{"compound": "monoclinic WFe3Ir4", "space_group": "C2/m, No. 12", "method": "r2SCAN", "convex hull distance ΔE_hull [meV/atom]": 88, "atomization energy per atom [eV atom⁻¹]": 6.48, "DOS at the Fermi level [per eV per atom]": 0.61, "band value of the electronic specific heat coefficient [mJ/(mol K²)]": 11.60, "density [g/cc]": 16.94, "ΔE_f with SOC [eV atom⁻¹]": -0.173}
{"compound": "tetragonal Nb2Zn", "space_group": "P42/mnm, No. 136", "method": "r2SCAN", "convex hull distance ΔE_hull [meV/atom]": 14, "atomization energy per atom [eV atom⁻¹]": 4.89, "DOS at the Fermi level [per eV per atom]": 0.81, "band value of the electronic specific heat coefficient [mJ/(mol K²)]": 5.73, "density [g/cc]": 8.42}
{"compound": "TiCo6Sn6", "space_group": "P6/mmm", "method": "r2SCAN", "convex hull distance ΔE_hull [meV/atom]": 159, "atomization energy per atom [eV atom⁻¹]": 4.00, "DOS at the Fermi level [per eV per atom]": 0.40, "band value of the electronic specific heat coefficient [mJ/(mol K²)]": 12.3, "density [g/cc]": 8.90, "ΔE_f with SOC [eV atom⁻¹]": 0.046}
{"compound": "tetragonal La2Cu3AuGe4", "space_group": "P-4m2, No. 115", "method": "r2SCAN", "convex hull distance ΔE_hull [meV/atom]": 25, "atomization energy per atom [eV atom⁻¹]": 4.43, "DOS at the Fermi level [per eV per atom]": 0.33, "band value of the electronic specific heat coefficient [mJ/(mol K²)]": 7.7, "density [g/cc]": 8.44, "ΔE_f with SOC [eV atom⁻¹]": -0.593}